## Ba₂SrAu (Amm2, orthorhombic)
DFT-PBEsol results
formation energy: -0.3 eV per atom

## SrBiPtO₆ (P312, trigonal)
DFT (r2SCAN) results
calculated whole band gap of the insulating spin: 1.89 eV

## RbNaAgAs (P21/m)
r2SCAN+rVV10 results
energy above hull: 26 meV/atom
cohesive energy: 2.48 eV/atom
density: 4.42 g/cm³

## 6H-SrIrO₃
DFT (r2SCAN) results
states at the Fermi level per eV per atom of its element (Sr 4d): 0.042
states at the Fermi level per eV per atom of its element (Ir 5d): 1.26
states at the Fermi level per eV per atom of its element (O 2p): 0.22

## lutetium bromide (R3̄, rhombohedral)
r2SCAN+rVV10 results
mean electron effective mass: 1.50 electron masses

## La₃O₃(PO₄) (C2/m, monoclinic)
hybrid DFT (HSE06) results
calculated least direct gap: 5.57 eV
calculated band gap with spin-orbit coupling: 5.56 eV

## Rh₃Zn₅ (I4/mmm, tetragonal)
DFT (r2SCAN) results
mean Bader charge (Rh): -0.59 e
mean Bader charge (Zn): 0.35 e

## Zr₆Sn₂O (P3̄m1, trigonal)
DFT (r2SCAN) results
formation energy: -1.0 eV per atom

## CuMgPdO₄ (Imma, orthorhombic)
DFT (r2SCAN) results
formation energy: -1.3 eV per atom

## Ag2HgSiTe3Se (Cm)
r2SCAN+rVV10 and r2SCAN results
strongest infrared line: 411 cm-1
strongest infrared line's intensity: 374 km/mol
total infrared intensity: 1319 km/mol
highest polar longitudinal frequency: 421 cm-1

## Pb2ZrTiO6 (R3m), V on Zr's site
hybrid DFT (HSE06) results
zero phonon line (electron capture at charge +1): 2.15 eV
relaxation energy (electron capture at charge +1): 1.12 eV
mean phonon energy (electron capture at charge +1): 84 meV
classical barrier to nonradiative capture (electron capture at charge +1): 0.24 eV
emission peak if radiative (electron capture at charge +1): 1.03 eV
emission width at 300 K (electron capture at charge +1): 0.75 eV

## Cmcm ZrSi2(010) on P-3m1 La2O2Se(01-11)
r2SCAN+rVV10 results
remark: this method failed a lab check: work of separation
work of separation: 1.17 J/m²

## C3H5NO3 (P21/c)
r2SCAN+rVV10 results
hole mass (at 11° from the normal to the bc plane): 3.5 m_e
hole mass (at 11° from c): 5.2 m_e
hole mass (along b): 6.5 m_e

## Ca₃Sb₂F (Pnma, orthorhombic)
r2SCAN+rVV10 results
mean Bader charge (Ca): 1.46 e
mean Bader charge (Sb): -1.73 e
mean Bader charge (F): -0.90 e

## (111) Ca₂ScTaN₄ surface (P2/m, monoclinic), 2 N termination above Ca₂ScTa
DFT (r2SCAN) results
surface energy: 0.9 J/m²

## InGe₂NbO₈ (I4̄m2, tetragonal)
DFT (r2SCAN) results
remark: signs depend on the cell's orientation
piezoelectric stress coefficient (e15): -1.12 C/m²
piezoelectric stress coefficient (e31): -0.13 C/m²

## KBiTi₂O₆ (I4mm, tetragonal)
DFT (r2SCAN) results
volume: 13 Å³ per atom

## Cu(111) deposited on cubic CdSe(110), fit 2
r2SCAN+rVV10 results
shortest distance across: 2.47 Å
interface dipole: 0.320 eV

## C₁₁H₁₂F₂N₄O₃ (P2₁, monoclinic)
r2SCAN+rVV10 results
electrons per atom (filled shells, C 2p): 2.4
band centre from the valence band top (filled shells, C 2p): -6.10 eV
electrons per atom (filled shells, H 1s): 0.6
band centre from the valence band top (filled shells, H 1s): -6.51 eV
electrons per atom (filled shells, O 2p): 4.6
band centre from the valence band top (filled shells, O 2p): -4.54 eV

## FeSi₄As₄ (P1, triclinic), vacant Fe site (Vac_Fe)
r2SCAN with HSE06 band edges results
zero phonon line (hole capture at charge -1): 1.30 eV
relaxation energy (hole capture at charge -1): 0.14 eV
mean phonon energy (hole capture at charge -1): 27 meV
lower bound on the Huang Rhys factor (hole capture at charge -1): 5.0
classical barrier to nonradiative capture (hole capture at charge -1): 2.48 eV
emission peak if radiative (hole capture at charge -1): 1.16 eV

## GdInO3 (P63/mmc)
hybrid DFT (HSE06) results
calculated band gap: 3.5 eV

## Mo₂GaC(0001) deposited on BAs(110)
r2SCAN+rVV10 results
shortest distance across: 2.22 Å
interface dipole: -0.26 eV

## BaLaI₄ (C2/c, monoclinic)
r2SCAN+rVV10 results
permittivity at 633 nm (ε1): 3.4
permittivity at 633 nm (ε2): 1.5

## TiMn₂Co₅ (I4/mmm, tetragonal)
DFT (r2SCAN) results
remark: metallic, and in good metals electrons carry most of the heat
bulk over shear modulus: 1.54
longitudinal sound speed: 5.91 km/s
transverse sound speed: 3.48 km/s
mean sound speed: 3.86 km/s
Debye temperature: 502 K
minimum lattice thermal conductivity: 1.4 W/(m K)